MnZn4Se5 in R3m
functional: DFT-r2SCAN
average net Bader charge per Zn atom: 0.83 e
average net Bader charge per Mn atom: 1.12 e
average net Bader charge per Se atom: -0.89 e

LaMgRh2 in P4/mmm
functional: DFT-r2SCAN
average net Bader charge per La atom: 1.20 e
average net Bader charge per Mg atom: 1.54 e
average net Bader charge per Rh atom: -1.37 e

Sr3PtAg in Cmmm
functional: DFT-r2SCAN
average net Bader charge per Sr atom: 1.23 e
average net Bader charge per Pt atom: -2.12 e
average net Bader charge per Ag atom: -1.55 e

Hf2TeS6 in C2/m
functional: r2SCAN+rVV10
average net Bader charge per Hf atom: 2.24 e
average net Bader charge per Te atom: 1.32 e
average net Bader charge per S atom: -0.97 e

TiK3Cl6 in P21/c
functional: r2SCAN+U+rVV10
average net Bader charge per K atom: 0.87 e
average net Bader charge per Ti atom: 1.93 e
average net Bader charge per Cl atom: -0.76 e

ZnTi5Sb3 in P63/mcm
functional: DFT-r2SCAN
average net Bader charge per Ti atom: 1.09 e
average net Bader charge per Zn atom: -0.90 e
average net Bader charge per Sb atom: -1.51 e

Nb5Cr3Se20 in Pm
functional: r2SCAN+rVV10
average net Bader charge per Cr atom: 1.23 e
average net Bader charge per Nb atom: 1.65 e
average net Bader charge per Se atom: -0.60 e

Ba2AuZnN in P21/m
functional: r2SCAN+rVV10
average net Bader charge per Ba atom: 1.29 e
average net Bader charge per Au atom: -1.19 e
average net Bader charge per Zn atom: 0.29 e
average net Bader charge per N atom: -1.67 e

La3RuAg2 in Immm
functional: DFT-r2SCAN
average net Bader charge per La atom: 1.27 e
average net Bader charge per Ru atom: -1.74 e
average net Bader charge per Ag atom: -1.04 e

MoPr2C2 in P42/mnm
functional: DFT-r2SCAN
average net Bader charge per Pr atom: 1.30 e
average net Bader charge per Mo atom: 0.81 e
average net Bader charge per C atom: -1.70 e

monoclinic NbYbO4
functional: DFT-r2SCAN
average net Bader charge per Yb atom: 2.23 e
average net Bader charge per Nb atom: 2.81 e
average net Bader charge per O atom: -1.26 e

ZrCoP in Pnma
functional: DFT-r2SCAN
average net Bader charge per Zr atom: 1.58 e
average net Bader charge per Co atom: -0.24 e
average net Bader charge per P atom: -1.34 e

GaRh2LaP in P4/nmm
functional: DFT-r2SCAN
average net Bader charge per La atom: 1.58 e
average net Bader charge per Rh atom: -0.64 e
average net Bader charge per Ga atom: 0.16 e
average net Bader charge per P atom: -0.46 e

Zn3Y2Ge4 in Cmce
functional: DFT-r2SCAN
average net Bader charge per Y atom: 1.64 e
average net Bader charge per Zn atom: 0.11 e
average net Bader charge per Ge atom: -0.90 e

FrAm2Cl8 in C2/m
functional: r2SCAN+rVV10
average net Bader charge per Fr atom: 0.89 e
average net Bader charge per Am atom: 2.11 e
average net Bader charge per Cl atom: -0.64 e

Zn3Ag2Ba3 in Cmcm
functional: DFT-r2SCAN
average net Bader charge per Ba atom: 1.16 e
average net Bader charge per Ag atom: -0.87 e
average net Bader charge per Zn atom: -0.58 e

BaMnBr6 in C2/c
functional: r2SCAN+U+rVV10
average net Bader charge per Ba atom: 1.57 e
average net Bader charge per Mn atom: 1.43 e
average net Bader charge per Br atom: -0.50 e

MgSb2H4F16 in P-1
functional: r2SCAN+rVV10
average net Bader charge per Mg atom: 1.81 e
average net Bader charge per Sb atom: 3.42 e
average net Bader charge per H atom: 0.77 e
average net Bader charge per F atom: -0.73 e

GeSiAsP in P3m1
functional: r2SCAN+rVV10
average net Bader charge per Ge atom: 0.23 e
average net Bader charge per Si atom: 1.49 e
average net Bader charge per As atom: -0.32 e
average net Bader charge per P atom: -1.40 e

FeCuTlBr5 in C2/c
functional: r2SCAN+U+rVV10
average net Bader charge per Tl atom: 0.72 e
average net Bader charge per Cu atom: 0.81 e
average net Bader charge per Fe atom: 1.24 e
average net Bader charge per Br atom: -0.55 e

YSc2Sn in Cmcm
functional: DFT-r2SCAN
average net Bader charge per Y atom: 1.55 e
average net Bader charge per Sn atom: -2.40 e

Al9Mn3Sr in C2/m
functional: DFT-r2SCAN
average net Bader charge per Sr atom: 1.24 e
average net Bader charge per Mn atom: -0.84 e
average net Bader charge per Al atom: 0.14 e

PbB2Cl8 in C2/c
functional: r2SCAN+rVV10
average net Bader charge per Pb atom: 1.37 e
average net Bader charge per B atom: 2.04 e
average net Bader charge per Cl atom: -0.68 e

BaSbF in P21/m
functional: r2SCAN+rVV10
average net Bader charge per Ba atom: 1.52 e
average net Bader charge per Sb atom: -0.66 e
average net Bader charge per F atom: -0.87 e